Calculated properties

formula & space group & method & result \\
\hline
GeMgN2 & No. 122 & r2SCAN & largest principal effective mass of holes 1.39 m₀; separation ΔE between the top valence band and the next lower band at the hole band edge 0.16 eV; closest approach in energy of the next band to the lowest conduction band in the vicinity of the CBM 0.70 eV; closest approach in energy of the top valence band to the next lower band around the VBM 0.08 eV \\
AgPS4Zn & No. 82 & PBE & largest principal effective mass of holes 1.40 m₀; m*_DOS,h 1.99 m₀; separation ΔE between the top valence band and the next lower band at the hole band edge 0.39 eV; closest approach in energy of the top valence band to the next lower band around the VBM 0.30 eV \\
Bi2I9Tl3 & No. 164 & r2SCAN+rVV10 & largest principal effective mass of holes 1.66 m₀; separation ΔE between the top valence band and the next lower band at the hole band edge 0.13 eV; closest approach in energy of the next band to the lowest conduction band in the vicinity of the CBM 0.63 eV; closest approach in energy of the top valence band to the next lower band around the VBM 0.00 eV \\
GaInS3 & No. 160 & r2SCAN & largest principal effective mass of holes 14.97 m₀; separation ΔE between the top valence band and the next lower band at the hole band edge 0.23 eV; closest approach in energy of the next band to the lowest conduction band in the vicinity of the CBM 2.12 eV; closest approach in energy of the top valence band to the next lower band around the VBM 0.00 eV; average in-plane hole effective mass (r2SCAN) 1.17 m₀ \\